formula & space group & method & remark & result \\
\hline
kesterite Cu2GeSe4Zn & - & r2SCAN + SOC & The undoped crystal's own electrons and holes change the coefficient by 10 μV/K or more up to 10¹⁹ per cm³ at 600 K and up to 10²⁰ at 900 K, and the second set's often at heavier doping and lower temperature too. Those values, of which some even have their sign reversed, hang on the gap, and on giving electrons and holes the same relaxation time. r2SCAN usually makes a gap too narrow. HSE06 gives these bands a gap of 0.99 eV & thermopower of the undoped material at room temperature assuming DOS-proportional scattering -447 uV/K; thermopower of the undoped material at 600 K assuming DOS-proportional scattering -211 uV/K; thermopower of the undoped material at 900 K assuming DOS-proportional scattering -140 uV/K \\
monoclinic Ca5P8 & C2/m, No. 12 & HSE06 + SOC & - & thermopower of the undoped material at 900 K assuming DOS-proportional scattering -526 uV/K \\
monoclinic AgO5TiV & C2/c, No. 15 & r2SCAN + SOC & The undoped crystal's own electrons and holes change the coefficient by 10 μV/K or more up to 10¹⁸ per cm³ at 900 K, and the second set's often at heavier doping and lower temperature too. Those values hang on the gap, and on giving electrons and holes the same relaxation time. r2SCAN usually makes a gap too narrow. HSE06 gives these bands a gap of 2.74 eV; The holes are so heavy that they may hop rather than move in bands, which the calculation assumes & thermopower of the undoped material at 900 K assuming DOS-proportional scattering -859 uV/K \\
trigonal Bi4PbTe7 & P-3m1, No. 164 & r2SCAN + SOC & The undoped crystal's own electrons and holes change the coefficient by 10 μV/K or more up to 10¹⁹ per cm³ at 300 K, up to 10²⁰ at 600 K and up to 10²⁰ at 900 K, and the second set's often at heavier doping and lower temperature too. Those values hang on the gap, and on giving electrons and holes the same relaxation time. r2SCAN usually makes a gap too narrow. HSE06 gives these bands a gap of 0.07 eV & thermopower of the undoped material at room temperature assuming DOS-proportional scattering -81 uV/K; thermopower of the undoped material at 600 K assuming DOS-proportional scattering -93 uV/K; thermopower of the undoped material at 900 K assuming DOS-proportional scattering -86 uV/K \\